DFT results

rutile SnO2 [P42/mnm] by AM05 → volume of the conventional unit cell 73.47 Å³, number of formula units Z 2, volume per atom 12.25 Å³
Ga5NPAs3 [Cm] by r2SCAN0+SOC → volume of the conventional unit cell (Z = 2) 384.4 Å³
BaBi2Te2Se2 [R-3m, no. 166] by rev-vdW-DF2 → volume of the conventional unit cell (hexagonal axes, Z = 3) 714.4 Å³
NaLiFeO2 [Cmc21, no. 36] by PBE+U → volume of the conventional unit cell (Z = 4) 251.6 Å³
NiRh3Al6 [Amm2] by r²SCAN → volume of the conventional unit cell (20 atoms) 268.8 Å³
RuAu5 [Cmmm, no. 65] by r2SCAN+rVV10 → volume of the conventional unit cell (Z = 2) 202.3 Å³, volume per atom 16.86 Å³
Hf4WIn3 [P4/mmm, no. 123] by MACE-MPA-0 (machine-learned potential) → volume of the conventional unit cell 168.8 Å³, number of formula units Z 1
BeCd2Te3 [P3m1] by PBEsol+D3(BJ) → volume of the conventional unit cell (12 atoms) 344.4 Å³
SnGe3STe3 [Pm, no. 6] by N12 → volume of the conventional unit cell 217.0 Å³, number of formula units Z 1, volume per atom 27.13 Å³
GdAuCu4 [F-43m, no. 216] by GGA-PBEsol → volume of the conventional unit cell 348.9 Å³, number of formula units Z 4, volume per atom 14.54 Å³
Ba2Nb2O7 [Cmc21, no. 36] by r2SCAN+rVV10 → volume of the conventional unit cell (44 atoms) 642.0 Å³
NaLiNb2O6 [R3, no. 146] by PET-OMAD-S (machine-learned potential) → volume of the conventional unit cell (hexagonal axes, 30 atoms) 358.3 Å³
Ti3RhPt2Ge3 [Imm2, no. 44] by r²SCAN → volume of the conventional unit cell (Z = 2) 312.7 Å³, volume per atom 17.37 Å³
Bi6SbAs3Se4 [P1, no. 1] by GGA-PBEsol → volume of the conventional unit cell 404.0 Å³, number of formula units Z 1, volume per atom 28.86 Å³
MnTeMoO6 [P21212, no. 18] by rVV10 (remark: not the ground state) → volume of the conventional unit cell (Z = 2) 247.5 Å³
InAl3Sb4 [Cm] by GGA-PBEsol → volume of the conventional unit cell (16 atoms) 489.3 Å³